r2SCAN meta-GGA run on BaPt2Si2 [Fddd] finished: calculated density = 8.85 g/cm³, energy above the convex hull of competing phases = 77 meV per atom, atomization energy per atom = 5.49 eV atom⁻¹, DOS(EF) = 0.50 per eV per atom
r2SCAN+rVV10 run on Ca2PbS3 [Cmcm] finished: calculated density = 4.40 g/cm³, energy above the convex hull of competing phases = 18 meV per atom, atomization energy per atom = 4.66 eV atom⁻¹
r2SCAN meta-GGA run on Zn2GaMg [P-1] finished: calculated density = 5.639 g/cm³, mean NN distance = 2.754 Å, mean separation ⟨d⟩ between gallium and its 12 closest neighbors = 2.863 Å
r2SCAN meta-GGA run on La₄Co₂Sn₅ [C2/m, no. 12] finished: calculated density = 7.19 g/cm³, energy above the convex hull of competing phases = 76 meV per atom, atomization energy per atom = 4.41 eV atom⁻¹, DOS(EF) = 0.48 per eV per atom
DFT (PBEsol) run on MnCu₂Sn [I4/mmm, no. 139] (remark: not the ground state) finished: calculated density = 8.720 g/cm³, mean NN distance = 2.705 Å, unit-cell parameter a = 3.917 Å, c-axis lattice parameter = 7.463 Å, average distance from the Cu site to its 14 nearest neighbors = 2.870 Å
BEEF-vdW run on SnGe₇ [P-43m, no. 215] finished: calculated density = 5.01 g/cm³, energy above the convex hull of competing phases = 30 meV per atom, DOS(EF) = 0.05 per eV per atom
r2SCAN+rVV10 run on As₃₉S₄₀Se₂₁ glass (remark: a learned potential made the glass) finished: mass density (ρ) = 3.551 g/cm³, Young's modulus E = 15.051 GPa, ⟨CN⟩ = 2.390, average bond length = 2.328 Å, formation energy E_f = -0.060 eV atom⁻¹
r2SCAN meta-GGA run on Pt32Be [Pm-3m], no spin finished: calculated density = 20.77 g/cm³, atomization energy per atom = 5.63 eV atom⁻¹, DOS(EF) = 1.739 per eV per atom
r2SCAN+rVV10 run on CaGa₂As₂O₇ [R32, no. 155] finished: calculated density = 4.07 g/cm³, energy above the convex hull of competing phases = 38 meV per atom, atomization energy per atom = 4.85 eV atom⁻¹
r2SCAN meta-GGA run on In₅P₂As₃ [I-4m2, no. 119] finished: calculated density = 5.223 g/cm³, mean NN distance = 2.599 Å, unit-cell parameter a = 4.263 Å, c-axis lattice parameter = 30.12 Å, average distance from the As site to its 4 nearest neighbors = 2.632 Å
r2SCAN+rVV10 run on Sn₀.₇₉Zn₀.₁₄In₀.₀₇O₁.₈₂₅ glass (remark: a learned potential made the glass) finished: mass density (ρ) = 6.553 g/cm³, Young's modulus E = 118.500 GPa, average number of nearest neighbors per cation = 5.711, average bond length = 2.066 Å, formation energy E_f = -1.732 eV atom⁻¹
r2SCAN meta-GGA run on TlRu₂O₆ [Fd-3m, no. 227] finished: calculated density = 6.62 g/cm³, atomization energy per atom = 4.48 eV atom⁻¹, DOS(EF) = 0.48 per eV per atom
r2SCAN+rVV10 run on amorphous Si48Al32Y20 oxide (remark: a learned potential made the glass) finished: mass density (ρ) = 3.139 g/cm³, Young's modulus E = 87.115 GPa, average number of nearest neighbors per cation = 4.612, average bond length = 1.878 Å, formation energy E_f = -3.218 eV atom⁻¹
r2SCAN+rVV10 run on SnSb₂Se₃S [P2₁/m, no. 11] finished: calculated density = 5.47 g/cm³, energy above the convex hull of competing phases = 21 meV per atom, atomization energy per atom = 3.23 eV atom⁻¹
r2SCAN meta-GGA run on BaNiTe3 [P21/m] finished: calculated density = 6.01 g/cm³, energy above the convex hull of competing phases = 82 meV per atom, atomization energy per atom = 3.60 eV atom⁻¹, DOS(EF) = 0.35 per eV per atom
BEEF-vdW run on GdCuGa₂ [Cmcm, no. 63] finished: calculated density = 7.94 g/cm³, energy above the convex hull of competing phases = 19 meV per atom, DOS(EF) = 0.43 per eV per atom